cubic RhSi(110)/rhombohedral AlF3(10-14) junction
functional: r2SCAN+rVV10
remark: this method failed a lab check: work of separation
interface separation energy: 0.453 J m⁻²

LaNbSi3 [P6_3/mmc]
functional: DFT (r2SCAN)
shear modulus: 79.8 GPa
modulus of elasticity: 196 GPa
Poisson ratio (ν): 0.23
density: 5.37 g/cm^3
B: 120 GPa
universal anisotropy factor AU: 0.02

Cu4Mn13Al11Te32 [P-4]
functional: DFT (r2SCAN)
remark: the magnetic order is undecided
largest atomic magnetic moment: 4.38 μB
volume magnetization μ0M: 0.03 T
absolute DOS spin polarization at EF: 62 %
energy by which FM order is favored over the best competing order: -59 meV per magnetic atom

Y2I3 [C2/m]
functional: rVV10
calculated largest spacing between adjacent energy levels near the Fermi level: 0.455 eV
calculated gap between the highest occupied and lowest unoccupied levels: 0.455 eV

GaCr2Ti2S8 [Imm2]
functional: DFT (r2SCAN)
K/μ: 1.72
longitudinal speed of sound: 5.92 km s⁻¹
transverse speed of sound: 3.39 km s⁻¹
average sound velocity: 3.77 km s⁻¹
Debye characteristic temperature: 421 K
κL,min: 1.0 W/(m·K)

cubic Rb2S(111)/cubic Be2C(111) junction
functional: r2SCAN+rVV10
interface separation energy: 0.18 J m⁻²
shortest interfacial contact distance: 2.62 Å
interface dipole potential: -3.12 eV

Na3Ag3HgCl8 [R-3m]
functional: r2SCAN + SOC
magnitude of the valence-band spin splitting: 0.00 meV
linear-in-k valence-band spin-splitting parameter: 0.00 eV Å
conduction-electron spin splitting: 0.00 meV
conduction-band spin-splitting coefficient α: 0.00 eV Å

La4IrSn [C2/c]
functional: DFT (r2SCAN)
g(EF): 0.84 per eV per atom

Ti8O15 [C2/m], start: r²SCAN
functional: G0W0@r2SCAN
G0W0 quasiparticle weight at the Fermi level (r2SCAN starting point): 0.57
G0W0 band narrowing at the Fermi level (r2SCAN starting point): -12 %
occupied band width W_occ (G0W0 starting from r²SCAN): 0.33 eV

YAu2Al [R-3m]
functional: DFT (r2SCAN)
T_vis of a 10 nm film: 51 %
width of the photon-energy range with hyperbolic dispersion: 0.00 eV
average imaginary part of the interband relative permittivity (800–2500 nm): 26

Ca6ZrSe8 [Fm-3m], at 600 K
functional: r2SCAN+rVV10
frequency below which phonons contribute 50% of κL in 100 nm grains: 70 cm⁻¹
frequency below which phonons contribute 90% of κL in 100 nm grains: 154 cm⁻¹

Fe4PdPt5 [P4/mmm]
functional: DFT (r2SCAN)
total DOS at the Fermi energy calculated with SOC: 0.65 per eV per atom

Tl3Pu3TiS8 [R-3m]
functional: r2SCAN+rVV10
energy above the ground-state hull: 41 meV per atom
cohesive energy per atom: 4.67 eV per atom
density: 6.78 g/cm^3
formation enthalpy with spin-orbit coupling: -1.444 eV per atom

C12H10Cl2N2S2 [Cc]
functional: r2SCAN+rVV10
C46: 0.9 GPa

Ag2HgGeTe2Se2 [C2]
functional: r2SCAN+rVV10
electron effective mass m*: 0.11 m₀

Ce3InS6 [P21212]
functional: DFT (r2SCAN)
calculated band-gap energy: 0.23 eV